Ca₂CrAs₃ in #2 by PBEsol+DMFT => electronic heat capacity coefficient γ 8.748 mJ/(mol K²)